1. tetragonal LuSi2TaO8 in I-4: PET-OMAD-S (machine-learned potential) unit cell volume 233.5 Å³, number of formula units Z 2
2. tetragonal NaBrF in I4/mmm: GGA-PBEsol volume of the conventional unit cell (Z = 4) 229.2 Å³, volume per atom 19.10 Å³
3. cubic Ni2In in Fd-3m: DFT-LDA unit cell volume 312.4 Å³, number of atoms in the cell 24
4. NiSn2 in Fm-3m: GGA-PBEsol unit cell volume (12 atoms) 237.7 Å³
5. tetragonal ScCoGa5 in P4/mmm: r²SCAN cell volume V (Z = 1) 110.3 Å³
6. Pt2Ge2TeSe in P21: HSE unit cell volume (12 atoms) 232.9 Å³
7. orthorhombic CaNiSn2 in Cmcm: r²SCAN volume of the unit cell (Z = 4) 347.2 Å³
8. BeCd6S7 in R3: r²SCAN unit cell volume (hexagonal axes, Z = 3) 984.8 Å³
9. orthorhombic Sb2S3 in Pmn21: r2SCAN+D3(BJ) volume of the conventional unit cell (10 atoms) 294.4 Å³, volume per atom 29.44 Å³
10. orthorhombic IrCrO4 in Cmmm: SevenNet-l3i5 (machine-learned potential) (remark: not the ground state) conventional cell volume (Z = 2) 129.0 Å³
11. tetragonal Gd2PdPt3Ge4 in P-4m2: r²SCAN volume of the unit cell 185.7 Å³, number of atoms in the cell 10
12. tetragonal MoNb6Pd in I4/mmm: r²SCAN unit cell volume 277.1 Å³, number of atoms in the cell 16
13. Ca3Ir4Si4 in I-43m: GGA-PBE volume of the conventional unit cell 416.5 Å³, number of atoms in the cell 22
14. monoclinic In3Au2SbP4 in Cm: r²SCAN volume of the conventional unit cell 417.5 Å³, number of formula units Z 2
15. monoclinic OsSbTe in P21/c: r2SCAN+rVV10 cell volume V (12 atoms) 266.9 Å³, volume per atom 22.24 Å³
16. trigonal AuSbBiCl in P3m1: PBE+D3(BJ) unit-cell volume 202.2 Å³, number of atoms in the cell 8